DFT results

| Formula | Symmetry | System | Theory | Result | experiment |
|---|---|---|---|---|---|
| LaCuAs2 | R-3m, #166 | lattice parameters set to LaIrAs2 values | GGA-PBEsol | resistivity times mean free path, ρλ (in the basal plane) 7.904 10⁻¹⁶ Ω m²; resistivity times mean free path, ρλ (along c) 11.01 10⁻¹⁶ Ω m² | - |
| CaPdCuGe2 | I-4m2, #119 | - | GGA-PBEsol | resistivity times mean free path, ρλ (in the basal plane) 12.16 10⁻¹⁶ Ω m²; resistivity times mean free path, ρλ (along c) 9.761 10⁻¹⁶ Ω m²; Poisson's ratio (Hill average) 0.341; longitudinal speed of sound in a polycrystal 4.559 km/s; transverse speed of sound in a polycrystal 2.240 km/s; elastic Debye temperature 287.1 K | - |
| VTa2Mo | P4/mmm | - | r²SCAN | resistivity times mean free path, ρλ (in the basal plane) 5.114 10⁻¹⁶ Ω m²; resistivity times mean free path, ρλ (along c) 5.355 10⁻¹⁶ Ω m² | - |
| WRh5 | P-62m | - | GGA-PBEsol | resistivity times mean free path, ρλ (in the basal plane) 10.39 10⁻¹⁶ Ω m²; resistivity times mean free path, ρλ (along c) 5.127 10⁻¹⁶ Ω m²; Poisson's ratio (Hill average) 0.303; longitudinal speed of sound in a polycrystal 5.965 km/s; transverse speed of sound in a polycrystal 3.173 km/s; elastic Debye temperature 440.4 K | - |
| Ca2Cu3Sn | R-3m, #166 | - | GGA-PBEsol | resistivity times mean free path, ρλ (in the basal plane) 16.31 10⁻¹⁶ Ω m²; resistivity times mean free path, ρλ (along c) 10.94 10⁻¹⁶ Ω m²; Poisson's ratio (Hill average) 0.283; longitudinal speed of sound in a polycrystal 4.505 km/s; transverse speed of sound in a polycrystal 2.478 km/s; elastic Debye temperature 309.7 K | - |
| La4SnP | P4/mmm, #123 | - | GGA-PBEsol | resistivity times mean free path, ρλ (in the basal plane) 20.07 10⁻¹⁶ Ω m²; resistivity times mean free path, ρλ (along c) 22.68 10⁻¹⁶ Ω m²; Poisson's ratio (Hill average) 0.409; longitudinal speed of sound in a polycrystal 3.324 km/s; transverse speed of sound in a polycrystal 1.301 km/s; elastic Debye temperature 139.0 K | - |
| IrRh3 | I4/mmm | - | r²SCAN | resistivity times mean free path, ρλ (in the basal plane) 4.004 10⁻¹⁶ Ω m²; resistivity times mean free path, ρλ (along c) 4.355 10⁻¹⁶ Ω m² | - |
| NbNi2Al | P4/mmm, #123 | - | GGA-PBEsol | resistivity times mean free path, ρλ (in the basal plane) 6.152 10⁻¹⁶ Ω m²; resistivity times mean free path, ρλ (along c) 12.13 10⁻¹⁶ Ω m²; Poisson's ratio (Hill average) 0.307; longitudinal speed of sound in a polycrystal 6.319 km/s; transverse speed of sound in a polycrystal 3.336 km/s; elastic Debye temperature 475.7 K | NbNi2Al (Heusler, Fm-3m): Debye temperature = 280 K |